Calculated properties

rhombohedral Sn3GeSi6 [R3m] by rev-vdW-DF2 → ΔHf 0.2 eV/atom
orthorhombic NpCu5Al7 [Imm2] by r2SCAN → ΔHf -0.3 eV/atom
La4MnOSe6 [P63mc] by r2SCAN → ΔHf -2.3 eV/atom
monoclinic ZrTi3CrMn3Fe4 [Cm] by r2SCAN → ΔHf -0.1 eV/atom
TaAl3 [Fm-3m] by r2SCAN → ΔHf 0.2 eV/atom [measured: TaAl3 (I4/mmm): formation enthalpy = -26.1 kcal/mol (298 K)]
NaLiPu2Se4 [Cmcm] by r2SCAN+rVV10 → ΔHf -1.7 eV/atom
rhombohedral MgCdHg2Se4 [R3m], R3m configuration, 10% heteroatomic pairs by HSE06 → ΔHf -0.7 eV/atom
monoclinic Mg2Ir2Ga3 [C2/m] by r2SCAN → ΔHf -0.5 eV/atom
orthorhombic MgTiB4 [Immm] by r2SCAN → ΔHf -0.6 eV/atom
triclinic NiC2N2S2 [P-1] by rVV10 → ΔHf 0.1 eV/atom [measured: NiC2N2S2 (C2/m): formation enthalpy = 22.8 kcal/mol (298 K)]
ZrNb3C2N2 [Pmmm] by WC (remark: doubtful: it includes the strain energy of another functional's geometry) → ΔHf -1.2 eV/atom
orthorhombic Ag2SnTe2S [Cmc21] by r2SCAN+rVV10 → ΔHf -0.2 eV/atom